Calculated properties

compound  symmetry  theory  remark  conventional cell volume (6 atoms) [Å³]
TiMoS4  P-6m2  GFN1-xTB (tight binding)  doubtful: it relaxed to a cell whose proportions differ from the given one's by over 8%  105.6